DFT results

Calculations on Ba2PtO4 in Pbam with DFT (r2SCAN) yield a formation energy per atom of -1.92 eV/atom.